- Pb₂As₂O₇ (space group C2, #5): DFT (r2SCAN) unit cell volume (Z = 2) 363.4 Å³
- hexagonal VB₂: DFT (PBEsol) volume of the conventional unit cell 22.99 Å³, number of formula units Z 1
- CrRuCl₆ (space group R3, #146): rev-vdW-DF2 unit-cell volume (hexagonal axes, 24 atoms) 516.3 Å³
- LiAgCSe₃ (space group Cc, #9): revPBE conventional cell volume 559.0 Å³, number of atoms in the cell 24, volume per atom 23.29 Å³
- thortveitite-type Sc₂Ge₂O₇: DFT (PBEsol) unit cell volume (Z = 2) 273.3 Å³
- Cs₂KOsO₆ (space group Pmn2₁, #31): DFT (r2SCAN) volume of the conventional unit cell (Z = 2) 373.8 Å³
- Mg₃ZnSeTe₃ (space group P3m1, #156): MS2 unit cell volume 242.2 Å³, number of formula units Z 1
- Gd₃Au₃Bi₄ (space group I4̄3d, #220): r²SCAN+rVV10 cell volume V (40 atoms) 1030 Å³, volume per atom 25.76 Å³
- InGa₂AlS₆ (space group R3, #146): DFT (PBEsol) unit cell volume (hexagonal axes) 559.9 Å³, number of formula units Z 3
- Pt5Ni4 (space group C2/m): DFT (PBEsol) cell volume V (18 atoms) 236.4 Å³
- Ag₃PO₄ (space group I4̄2m, #121): SevenNet-0 (machine-learned potential) volume of the conventional unit cell (16 atoms) 239.4 Å³, volume per atom 14.96 Å³
- CaYCuZn (space group P4mm): DFT (r2SCAN) cell volume V (Z = 1) 90.04 Å³